First-principles data

Electron transport in β-PtO₂ was studied in r2SCAN with spin–orbit coupling (remark: The undoped crystal's own electrons and holes change the coefficient by 10 μV/K or more up to 10¹⁸ per cm³ at 600 K and up to 10²⁰ at 900 K, and the second set's often at heavier doping and lower temperature too. Those values hang on the gap, and on giving electrons and holes the same relaxation time. r2SCAN usually makes a gap too narrow. HSE06 gives these bands a gap of 2.04 eV), where its Seebeck coefficient at 900 K (doping 1e+18 per cm³) equals -132 μV/K, its Seebeck coefficient at 900 K (doping 1e+19 per cm³) equals -336 μV/K, its Seebeck coefficient at 900 K (doping 1e+20 per cm³) equals -462 μV/K and its Seebeck coefficient at 900 K (doping 1e+21 per cm³) equals -274 μV/K. Within HSE06 with spin–orbit coupling, holes in PtSnSe (space group Pca2₁, #29) is found to have a Seebeck coefficient at 900 K (doping 1e+18 per cm³) of 40 μV/K, a Seebeck coefficient at 900 K (doping 1e+19 per cm³) of 457 μV/K, a Seebeck coefficient at 900 K (doping 1e+20 per cm³) of 312 μV/K and a Seebeck coefficient at 900 K (doping 1e+21 per cm³) of 129 μV/K. Within r2SCAN with spin–orbit coupling, electron transport in Mg₂GeO₄ (space group Pnma, #62) is found to have a Seebeck coefficient at 900 K (doping 1e+18 per cm³) of -521 μV/K, a Seebeck coefficient at 900 K (doping 1e+19 per cm³) of -325 μV/K and a Seebeck coefficient at 900 K (doping 1e+20 per cm³) of -147 μV/K. Electron transport in RhSiTe (space group P2₁/c, #14) was studied in HSE06 with spin–orbit coupling, where its Seebeck coefficient at 900 K (doping 1e+18 per cm³) equals -428 μV/K, its Seebeck coefficient at 900 K (doping 1e+19 per cm³) equals -505 μV/K, its Seebeck coefficient at 900 K (doping 1e+20 per cm³) equals -323 μV/K and its Seebeck coefficient at 900 K (doping 1e+21 per cm³) equals -168 μV/K. Within r2SCAN with spin–orbit coupling, electron transport in CaNb₂O₃(PO₄)₂ (space group C2/c, #15) is found to have a Seebeck coefficient at 900 K (doping 1e+18 per cm³) of -780 μV/K, a Seebeck coefficient at 900 K (doping 1e+19 per cm³) of -582 μV/K, a Seebeck coefficient at 900 K (doping 1e+20 per cm³) of -384 μV/K and a Seebeck coefficient at 900 K (doping 1e+21 per cm³) of -188 μV/K. Electron transport in LaPtSbO₆ (space group P312, #149) was studied in HSE06 with spin–orbit coupling, where its Seebeck coefficient at 900 K (doping 1e+18 per cm³) equals -807 μV/K, its Seebeck coefficient at 900 K (doping 1e+19 per cm³) equals -609 μV/K, its Seebeck coefficient at 900 K (doping 1e+20 per cm³) equals -411 μV/K and its Seebeck coefficient at 900 K (doping 1e+21 per cm³) equals -216 μV/K. Within HSE06 with spin–orbit coupling, holes in half-Heusler TiIrSb is found to have a Seebeck coefficient at 900 K (doping 1e+18 per cm³) of 748 μV/K, a Seebeck coefficient at 900 K (doping 1e+19 per cm³) of 551 μV/K, a Seebeck coefficient at 900 K (doping 1e+20 per cm³) of 356 μV/K and a Seebeck coefficient at 900 K (doping 1e+21 per cm³) of 186 μV/K. Within r2SCAN with spin–orbit coupling, electrons in BaLaAuS3 (space group Cmcm) is found to have a Seebeck coefficient at 900 K (doping 1e+18 per cm³) of -686 μV/K, a Seebeck coefficient at 900 K (doping 1e+19 per cm³) of -488 μV/K, a Seebeck coefficient at 900 K (doping 1e+20 per cm³) of -293 μV/K and a Seebeck coefficient at 900 K (doping 1e+21 per cm³) of -119 μV/K. Electron transport in La₃Cu₃Sb₄ (space group I-43d, #220) was studied in r2SCAN with spin–orbit coupling (remark: The undoped crystal's own electrons and holes change the coefficient by 10 μV/K or more up to 10¹⁹ per cm³ at 600 K and up to 10¹⁹ at 900 K, and the second set's often at heavier doping and lower temperature too. Those values hang on the gap, and on giving electrons and holes the same relaxation time. r2SCAN usually makes a gap too narrow. HSE06 gives these bands a gap of 0.40 eV), where its Seebeck coefficient at 900 K (doping 1e+18 per cm³) equals -105 μV/K, its Seebeck coefficient at 900 K (doping 1e+19 per cm³) equals -156 μV/K, its Seebeck coefficient at 900 K (doping 1e+20 per cm³) equals -166 μV/K and its Seebeck coefficient at 900 K (doping 1e+21 per cm³) equals -76 μV/K. Electron transport in GaSbS₃ (space group Pnma, #62) was studied in HSE06 with spin–orbit coupling, where its Seebeck coefficient at 900 K (doping 1e+18 per cm³) equals -593 μV/K, its Seebeck coefficient at 900 K (doping 1e+19 per cm³) equals -396 μV/K, its Seebeck coefficient at 900 K (doping 1e+20 per cm³) equals -210 μV/K and its Seebeck coefficient at 900 K (doping 1e+21 per cm³) equals -82 μV/K. Within HSE06 with spin–orbit coupling, electron transport in NiPt₂Se₆ (space group C2/m, #12) is found to have a Seebeck coefficient at 900 K (doping 1e+18 per cm³) of -90 μV/K, a Seebeck coefficient at 900 K (doping 1e+19 per cm³) of -99 μV/K, a Seebeck coefficient at 900 K (doping 1e+20 per cm³) of -164 μV/K and a Seebeck coefficient at 900 K (doping 1e+21 per cm³) of -132 μV/K. Holes in LiPrGe (space group P-62m, #189) was studied in HSE06 hybrid DFT, where its Seebeck coefficient at 900 K (doping 1e+18 per cm³) equals -32 μV/K, its Seebeck coefficient at 900 K (doping 1e+19 per cm³) equals -25 μV/K and its Seebeck coefficient at 900 K (doping 1e+21 per cm³) equals 123 μV/K.